First-principles data

When Cu4PbP10 in R3m is calculated with r²SCAN + spin-orbit coupling, the valence-band spin-splitting energy is 0.00 meV, the conduction band spin-splitting energy is 6 meV and the spin-splitting parameter α of the conduction band is 0.32 eV Å.

When Cs5AsP4Se12 in P42/m is calculated with r²SCAN + spin-orbit coupling, the valence-band spin-splitting energy is 0.00 meV, the spin-splitting coefficient αVB is 0.00 eV Å, the conduction band spin-splitting energy is 0.00 meV and the spin-splitting parameter α of the conduction band is 0.00 eV Å.

We ran r²SCAN + spin-orbit coupling on KNaPdTe2 in Cmc21 and found that its valence-band spin-splitting energy is 67 meV, its spin-splitting coefficient αVB is 0.54 eV Å and its conduction band spin-splitting energy is 34 meV.

When Mg3Ga2Br8 in C2/m is calculated with r²SCAN + spin-orbit coupling, the valence-band spin-splitting energy is 0.00 meV, the spin-splitting coefficient αVB is 0.00 eV Å, the conduction band spin-splitting energy is 0.00 meV and the spin-splitting parameter α of the conduction band is 0.00 eV Å.

When AgScCl4 in C2/m is calculated with r²SCAN + spin-orbit coupling, the valence-band spin-splitting energy is 0.00 meV, the spin-splitting coefficient αVB is 0.00 eV Å, the conduction band spin-splitting energy is 0.00 meV and the spin-splitting parameter α of the conduction band is 0.00 eV Å.

We ran r²SCAN + spin-orbit coupling on Ra4SrH10 in R-3m and found that its valence-band spin-splitting energy is 0.00 meV, its spin-splitting coefficient αVB is 0.00 eV Å, its conduction band spin-splitting energy is 0.00 meV and its spin-splitting parameter α of the conduction band is 0.00 eV Å.

When C5H5AgN2O2 in P21/c is calculated with r²SCAN + spin-orbit coupling, the valence-band spin-splitting energy is 0.00 meV, the spin-splitting coefficient αVB is 0.00 eV Å, the conduction band spin-splitting energy is 0.00 meV and the spin-splitting parameter α of the conduction band is 0.00 eV Å.

We ran r²SCAN + spin-orbit coupling on C4H12ClP in P63mc and found that its valence-band spin-splitting energy is 15 meV and its conduction band spin-splitting energy is 0.00 meV.

We ran r²SCAN + spin-orbit coupling on C4H10CdCl4F6N2 in C2/c and found that its valence-band spin-splitting energy is 0.00 meV, its spin-splitting coefficient αVB is 0.00 eV Å, its conduction band spin-splitting energy is 0.00 meV and its spin-splitting parameter α of the conduction band is 0.00 eV Å.

We ran r²SCAN + spin-orbit coupling on Sn(SO4)2·2H2O in P21/c and found that its valence-band spin-splitting energy is 0.00 meV, its spin-splitting coefficient αVB is 0.00 eV Å, its conduction band spin-splitting energy is 0.00 meV and its spin-splitting parameter α of the conduction band is 0.00 eV Å.

When Rb2Zn3PdF12 in R-3m is calculated with r²SCAN + spin-orbit coupling, the valence-band spin-splitting energy is 0.00 meV, the spin-splitting coefficient αVB is 0.00 eV Å, the conduction band spin-splitting energy is 0.00 meV and the spin-splitting parameter α of the conduction band is 0.00 eV Å.

We ran r²SCAN + spin-orbit coupling on Na2B2S7 in C2/c and found that its valence-band spin-splitting energy is 0.00 meV, its spin-splitting coefficient αVB is 0.00 eV Å, its conduction band spin-splitting energy is 0.00 meV and its spin-splitting parameter α of the conduction band is 0.00 eV Å.

We ran r²SCAN + spin-orbit coupling on C10H24BrN2NaO5 in C2 and found that its valence-band spin-splitting energy is 7 meV and its conduction band spin-splitting energy is 0.00 meV.

When SrMgF4 in P21/c is calculated with r²SCAN + spin-orbit coupling, the valence-band spin-splitting energy is 0.00 meV, the spin-splitting coefficient αVB is 0.00 eV Å, the conduction band spin-splitting energy is 0.00 meV and the spin-splitting parameter α of the conduction band is 0.00 eV Å.

When Cs3TiCl7 in P4/mbm is calculated with r²SCAN + spin-orbit coupling, the valence-band spin-splitting energy is 0.00 meV, the spin-splitting coefficient αVB is 0.00 eV Å, the conduction band spin-splitting energy is 0.00 meV and the spin-splitting parameter α of the conduction band is 0.00 eV Å.

When Sr10Mg5W2Mo3O30 in C2/m is calculated with r²SCAN + spin-orbit coupling, the valence-band spin-splitting energy is 0.00 meV, the spin-splitting coefficient αVB is 0.00 eV Å, the conduction band spin-splitting energy is 0.00 meV and the spin-splitting parameter α of the conduction band is 0.00 eV Å.